Simulation summary

Q: What does r2SCAN meta-GGA give for CeSF [P4/nmm]?
A: The unit cell volume (Z = 2) is 109.9 Å³.

Task: estimate the rev-vdW-DF2 result for Mn2PI [P3m1].
Answer: volume of the unit cell 92.39 Å³, number of atoms in the cell 4 and volume per atom 23.10 Å³